First-principles data

When Zr2Al in I4/mcm is calculated with r2SCAN, the work of adhesion to Al(111) by r2SCAN is 3.24 J/m².